Sr$_5$Ca$_4$MgTe$_{10}$ (P2/m, No. 10) by DFT-r2SCAN → total magnetic moment per formula unit 0.00 μB
Ba2Mg2Zn2B3As4N3 (P-1) by DFT-r2SCAN → total magnetic moment 0.00 μB/formula unit
NiClI (R3m, No. 160) by LDA (VWN)+U (remark: other calculations of this phase find no net moment) → magnetic moment per formula unit 2.00 μB
hexagonal LaBaTlBr6 (P-6) by r2SCAN+rVV10 → total magnetization per formula unit 0.00 Bohr magnetons
Tb$_3$ScS$_6$ (C2, No. 5) by DFT-r2SCAN (remark: 4f moments left out) → net magnetic moment 0.00 μB/formula unit
MgAl$_2$Se$_4$ (I-4, No. 82) by DFT-PBE → magnetic moment 0.00 μB/formula unit
ZnHf$_2$O$_5$ (P6$_3$/mmc, No. 194) by DFT-r2SCAN → net magnetic moment 0.00 μB/formula unit
Zn3MoN4 (Pmn21) by r2SCANh → magnetic moment per formula unit 0.00 μB
Ba2HgWO6 (R-3) by DFT-r2SCAN → magnetic moment 0.00 μB per formula unit
NbSeS (P6$_3$mc, No. 186) by r2SCAN+rVV10 (remark: the magnetic order is undecided) → total magnetization per formula unit 0.83 Bohr magnetons
CuGa2Si2N5 (P21) by DFT-r2SCAN → magnetic moment 0.00 μB/formula unit
LiMnO2 (P-1) by LDA+U → total magnetic moment 0.00 μB/formula unit